Calculated properties

Crystal & Symmetry & System & Theory & Remark & Result & lab value \\
\hline
D022 TaAl3 & I4/mmm & -3.6% biaxial strain in the (110) plane, other dimensions held & GGA-PBEsol & doubtful & electron-phonon coupling constant λ 0.096; electrons' mean free path at 300 K 41.82 nm & - \\
HfWAlC & P-6m2 & - & GGA-PBEsol & doubtful: the k-mesh, or the interpolation on it, may be too coarse & electron-phonon coupling constant λ 0.792 & - \\
L12 ZrAl₃ & Pm-3m & - & r²SCAN & - & electron-phonon coupling constant λ 0.404; electrons' mean free path at 300 K 10.13 nm & - \\
rock salt TaC & Fm-3m & - & GGA-PBEsol & - & electron-phonon coupling constant λ 0.760; electrons' mean free path at 300 K 4.754 nm & electron–phonon coupling constant = 0.62 \\